{"formula": "La₃VIn₄", "sg": "No. 63", "xc": "PBE", "remark": "another spin order may be lower", "net moment [μB/formula unit]": 3.82}
{"formula": "Zn2MnTaO6", "sg": "P1", "xc": "r²SCAN+U", "net moment [μB/formula unit]": 0.00}
{"formula": "Rb2TiTe2Se", "sg": "P-1", "xc": "r²SCAN+rVV10", "net moment [μB/formula unit]": 0.00}
{"formula": "Zn₂₆GeS₂₇", "sg": "No. 216", "xc": "r²SCANh", "net moment [μB/formula unit]": 0.00}
{"formula": "NiCo₂Pt", "sg": "No. 123", "xc": "r²SCAN+SOC", "net moment [μB/formula unit]": 5.05}
{"formula": "NbTiO₄", "sg": "No. 119", "xc": "PBEsol", "net moment [μB/formula unit]": 0.56}
{"formula": "zinc hydroxide (Zn(OH)₂)", "sg": "No. 33", "xc": "r²SCAN+rVV10", "net moment [μB/formula unit]": 0.00}
{"formula": "RbTh₂(PO₄)₃", "sg": "No. 167", "xc": "r2SCAN", "net moment [μB/formula unit]": 0.00}
{"formula": "NdIn2Bi", "sg": "P4/mmm", "xc": "r²SCAN+rVV10", "remark": "4f moments left out", "net moment [μB/formula unit]": 0.00}
{"formula": "B2 LuPd", "xc": "LAK", "net moment [μB/formula unit]": 0.00}
{"formula": "HfTaN₂", "sg": "No. 166", "xc": "r2SCAN", "net moment [μB/formula unit]": 0.00}
{"formula": "Rb₂CoNpO₆", "sg": "No. 139", "xc": "r²SCAN+U", "net moment [μB/formula unit]": 0.00}
{"formula": "VSnS2Se2", "sg": "Pm", "xc": "r²SCAN+D3(BJ)", "remark": "another spin order may be lower", "net moment [μB/formula unit]": 1.01}
{"formula": "LiCu₄Be", "sg": "No. 187", "xc": "r2SCAN", "net moment [μB/formula unit]": 0.00}
{"formula": "CrPd₄", "sg": "No. 87", "xc": "PBEsol+SOC", "remark": "not the ground state", "net moment [μB/formula unit]": 3.24}
{"formula": "CuTlF₄", "sg": "No. 166", "xc": "r2SCAN", "net moment [μB/formula unit]": 0.48}
{"formula": "La₂Mn₂O₃Te₂", "sg": "No. 139", "xc": "LDA+U", "net moment [μB/formula unit]": 0.00}
{"formula": "dititanium nitride (Ti₂N)", "sg": "No. 166", "xc": "r2SCAN", "net moment [μB/formula unit]": 0.00}
{"formula": "InCrO2", "sg": "R-3m", "xc": "vdW-DF-cx+U", "remark": "other calculations of this phase find no net moment", "net moment [μB/formula unit]": 3.01}
{"formula": "hexagonal iron(II) telluride", "xc": "PBE", "remark": "other calculations of this phase find no net moment", "net moment [μB/formula unit]": 1.47}
{"formula": "YZn3C", "sg": "Cmcm", "xc": "r2SCAN", "net moment [μB/formula unit]": 0.00}
{"formula": "Ti8Ni9Si2", "sg": "P-6m2", "xc": "r2SCAN", "net moment [μB/formula unit]": 0.00}
{"formula": "LaPd6Si3", "sg": "Pnma", "xc": "r2SCAN", "net moment [μB/formula unit]": 0.00}
{"formula": "NiBiO₄", "sg": "No. 109", "xc": "r2SCAN", "net moment [μB/formula unit]": 1.00}
{"formula": "ZrCuGa", "sg": "No. 216", "xc": "r²SCANh", "net moment [μB/formula unit]": 0.00}
{"formula": "D022-Mn₃Ga", "sg": "No. 139", "xc": "LDA", "net moment [μB/formula unit]": 1.18}
{"formula": "Mn₄Pt₃Ni", "sg": "No. 123", "xc": "HISS", "remark": "other calculations of this phase find no net moment", "net moment [μB/formula unit]": 19.07}
{"formula": "Be6P3N", "sg": "I-4m2", "xc": "r2SCAN", "net moment [μB/formula unit]": 0.00}
{"formula": "HoPdPb", "sg": "No. 189", "xc": "r2SCAN", "remark": "4f moments left out", "net moment [μB/formula unit]": 0.00}
{"formula": "Ca2NiSi", "sg": "Pnma", "xc": "r2SCAN", "net moment [μB/formula unit]": 0.00}
{"formula": "LiNbWO4", "sg": "Pmm2", "xc": "r²SCAN+U", "net moment [μB/formula unit]": 0.00}
{"formula": "ScCrWO₆", "sg": "No. 102", "xc": "r2SCAN", "net moment [μB/formula unit]": 0.00}